{"formula": "1T-SnSSe", "xc": "PET-OMAD-S+D3(BJ) (machine-learned potential)", "conventional cell volume (Z = 1) [Å³]": 66.90, "volume per atom [Å³]": 22.30}
{"formula": "TaSe2", "sg": "Fmm2", "xc": "r2SCAN+D3(BJ)", "cell volume [Å³]": 268.3, "number of atoms in the cell": 12, "volume per atom [Å³]": 22.36}
{"formula": "Cd3MnS3Se", "sg": "P4/mmm", "xc": "PET-OMat-S (machine-learned potential)", "remark": "not the ground state", "cell volume V [Å³]": 166.2, "number of atoms in the cell": 8}
{"formula": "Na2(BF4)F", "sg": "I4_1/amd", "xc": "r2SCAN+rVV10", "cell volume V [Å³]": 415.7, "number of formula units Z": 4}